Calculated properties

[r2SCAN] AsRhV (space group Pnma): n-type DOS effective mass = 1.5 mₑ, conduction-band effective DOS at 300 K = 4.8e+19 per cm³, energy separation to the next conduction band of the same spin = 0.08 eV, effective mass of a hole (m*h) = 0.87 mₑ, mdh* = 1.8 mₑ, effective density of states in the valence band at 300 K = 5.9e+19 per cm³
[r²SCAN+U] K2LaCeO4 (space group P2/m): n-type DOS effective mass = 1.4 mₑ, conduction-band effective DOS at 300 K = 4.3e+19 per cm³, energy separation to the next conduction band of the same spin = 0.02 eV, mdh* = 29 mₑ, effective density of states in the valence band at 300 K = 3.8e+21 per cm³, energy separation to the next valence band of the same spin = 2.88 eV
[r2SCAN] barium titanium trisulfide (BaTiS3) (space group Cc): n-type DOS effective mass = 0.91 mₑ, conduction-band effective DOS at 300 K = 2.2e+19 per cm³, energy separation to the next conduction band = 0.91 eV, effective mass of a hole (m*h) = 0.96 mₑ, mdh* = 1.1 mₑ, effective density of states in the valence band at 300 K = 3e+19 per cm³
[r²SCAN+U] RaSr2Mn2Si4O14 (space group C2): n-type DOS effective mass = 3.6 mₑ, conduction-band effective DOS at 300 K = 1.7e+20 per cm³, energy separation to the next conduction band of the same spin = 0.65 eV, separation between the spin-up and spin-down conduction band minima = 1.84 eV, effective mass of a hole (m*h) = 14 mₑ, mdh* = 12 mₑ
[r2SCAN] O9RbS2V (space group P2_12_12_1): n-type DOS effective mass = 11 mₑ, conduction-band effective DOS at 300 K = 9e+20 per cm³, energy separation to the next conduction band = 0.00 eV, effective mass of a hole (m*h) = 18 mₑ, mdh* = 10 mₑ, effective density of states in the valence band at 300 K = 8.4e+20 per cm³
[r²SCAN+rVV10] C24H22N4O8S2 (space group P-1): n-type DOS effective mass = 13 mₑ, conduction-band effective DOS at 300 K = 1.2e+21 per cm³, energy separation to the next conduction band = 1.03 eV, effective mass of a hole (m*h) = 31 mₑ, mdh* = 17 mₑ, effective density of states in the valence band at 300 K = 1.7e+21 per cm³
[r²SCAN+U] BaMnMoO6 (space group P312): n-type DOS effective mass = 5.0 mₑ, conduction-band effective DOS at 300 K = 2.8e+20 per cm³, energy separation to the next conduction band of the same spin = 0.40 eV, separation between the spin-up and spin-down conduction band minima = 0.47 eV, effective mass of a hole (m*h) = 3.0 mₑ, mdh* = 2.8 mₑ
[r2SCAN] Eu5O12Ru2 (space group C2/m): n-type DOS effective mass = 19 mₑ, conduction-band effective DOS at 300 K = 2.1e+21 per cm³, energy separation to the next conduction band of the same spin = 0.00 eV, effective mass of a hole (m*h) = 4.2 mₑ, mdh* = 6.4 mₑ, effective density of states in the valence band at 300 K = 4.1e+20 per cm³
[r2SCAN] ErZn3P3 (space group P63/mmc): n-type DOS effective mass = 2.4 mₑ, conduction-band effective DOS at 300 K = 9.1e+19 per cm³, energy separation to the next conduction band = 0.00 eV, effective mass of a hole (m*h) = 0.43 mₑ, mdh* = 0.72 mₑ, effective density of states in the valence band at 300 K = 1.5e+19 per cm³
[r2SCAN] Cs3O8P2Sm (space group P-3m1): n-type DOS effective mass = 0.65 mₑ, conduction-band effective DOS at 300 K = 1.3e+19 per cm³, energy separation to the next conduction band = 0.43 eV, effective mass of a hole (m*h) = 7.1 mₑ, mdh* = 14 mₑ, effective density of states in the valence band at 300 K = 1.3e+21 per cm³
[r²SCAN+rVV10] thallium monoiodide (TlI) (space group Cmcm): n-type DOS effective mass = 0.57 mₑ, conduction-band effective DOS at 300 K = 1.1e+19 per cm³, energy separation to the next conduction band = 0.31 eV, effective mass of a hole (m*h) = 0.53 mₑ, mdh* = 1.0 mₑ, effective density of states in the valence band at 300 K = 2.7e+19 per cm³
[r2SCAN] BrLuMoO4 (space group P-1): n-type DOS effective mass = 1.9 mₑ, conduction-band effective DOS at 300 K = 6.7e+19 per cm³, energy separation to the next conduction band = 0.10 eV, effective mass of a hole (m*h) = 1.2 mₑ, mdh* = 5.8 mₑ, effective density of states in the valence band at 300 K = 3.5e+20 per cm³